Computed values

Formula	Symmetry	System	Theory	Remark	Result	measured
Zr3Ni4Sb2As2	I-42m	-	r²SCAN	-	density 7.25 g/cc; E_hull (compound itself excluded from the hull) 66 meV/atom; E_coh 4.97 eV/atom	-
Te₂MoSe₉	Cmmm, no. 65	-	PET-MAD-S 1.6 (machine-learned potential)	-	minimum optical phonon frequency ω_min at the Γ point (imaginary modes negative) -289.5 cm^-1	-
MgNiF₄	Cmmm, no. 65	-	r2SCAN+U	-	E_form -3.08 eV/atom	-
K₂BaO₂	I-42d, no. 122	-	HSE06	-	computed band-gap energy 2.75 eV	-
Li₂PbHfSe₄	Pmm2, no. 25	at 2 GPa	GLLB-SC	doubtful	hole effective mass (harmonic mean over directions) 0.628 m_0	-
LaRuI	P-3m1, no. 164	-	vdW-DF-cx	-	density 6.60 g/cc; E_hull (compound itself excluded from the hull) 106 meV/atom; N(E_F) 0.77 per eV per atom	-
WReO₄	P2₁, no. 4	-	r²SCAN	-	mean atomic volume 10.9 A^3/atom	-
LuSeF	Pmmn, no. 59	-	HSE06	-	computed direct band gap 3.59 eV	-
Sn₄Se₅S₃	Cm, no. 8	two-dimensional (2D) nanosheet, 1 layer	PBE+D3(BJ)	-	cleavage energy E_cl 0.35 J/m2	-
Ba8P4OH2	I4/mmm	-	HSE03	-	computed min. direct gap 1.072 eV	-
B3 AlAs	-	-2.25% biaxial strain in the (001) plane, other dimensions held	GW (G0W0 from PBE)	-	computed band-gap energy 1.88 eV	unstrained AlAs (cubic, F-43m): band gap = 2.16 eV (indirect)
SrMg2Ga2	I4/mmm	-	r2SCAN with the coupling to phonons	-	r2SCAN Sommerfeld coefficient 6.39 mJ/(mol K²)	-